When hexagonal Co3N is calculated with r2SCAN+DMFT at 600 K with a fixed double counting, the magnetic ions' share of the states at the poorer edge of the gap by DMFT, taken as 0 if there is no gap or a wide band sets it is 0.00 % and the electronic heat capacity coefficient by DMFT is 40.4 mJ/(mol K²).